DFT results

Calculations on the barium iridium rhodium oxide BaIrRhO6 [P312] (under 8 GPa pressure) with PBEsol+DMFT yield a largest lasting moment of a d shell in the paramagnet of 0.047 μB, a largest instantaneous moment of a d shell of 1.279 μB and a mass enhancement of the quasiparticles of 1.012.

Calculations on a (010)-oriented surface of ruthenium boride RuB [Immm] (4.9 Å thick film) with PBEsol+DMFT yield a largest lasting moment of a d shell in the paramagnet of 0.171 μB, a largest instantaneous moment of a d shell of 1.555 μB and a mass enhancement of the quasiparticles of 1.243.

Calculations on the titanium sulfide TiS [P-6m2] with PBEsol+DMFT yield a largest lasting moment of a d shell in the paramagnet of 0.064 μB, a largest instantaneous moment of a d shell of 1.580 μB and a mass enhancement of the quasiparticles of 1.198.

Calculations on the Cr-Mn-Ga compound CrMn2Ga [Fm-3m] ((001) plane strained biaxially by +1.2%) with PBEsol+DMFT yield a largest lasting moment of a d shell in the paramagnet of 4.097 μB and a largest instantaneous moment of a d shell of 4.235 μB.

With PBEsol+DMFT, we obtain for the Ti-Co-Cu-Al compound TiCoCuAl [F-43m] a largest lasting moment of a d shell in the paramagnet of 0.342 μB, a largest instantaneous moment of a d shell of 1.616 μB and a mass enhancement of the quasiparticles of 1.345.

With PBEsol+DMFT, we obtain for the Co_Pt defect in Pt-Ni-Ga compound PtNi5Ga2 [I4/mmm] (1 out of 4) a largest lasting moment of a d shell in the paramagnet of 1.058 μB and a largest instantaneous moment of a d shell of 1.631 μB.

With PBEsol+DMFT, we obtain for PdGeSe4 [P2/m] a largest lasting moment of a d shell in the paramagnet of 0.036 μB, a largest instantaneous moment of a d shell of 0.961 μB and a mass enhancement of the quasiparticles of 1.012.

Calculations on the Sr-Rh-Zn compound Sr2RhZn [Amm2] with PBEsol+DMFT yield a largest lasting moment of a d shell in the paramagnet of 0.020 μB, a largest instantaneous moment of a d shell of 0.916 μB and a mass enhancement of the quasiparticles of 1.031.